First-principles data

| formula | symmetry | case | theory | high-energy cut-off of the phonon spectrum [meV] |
|---|---|---|---|---|
| PtB | P-3m1 | - | DFT-r2SCAN | 85 |
| L12 TaRh3 | - | - | DFT-r2SCAN | 33 |
| GaAl3N4 | Cm | mobile holes (h⁺) | PBEsol on HSE06 bands with spin–orbit coupling | 110 |
| Sc3P2Te | P63/mmc | - | PBEsol with spin–orbit coupling | 43 |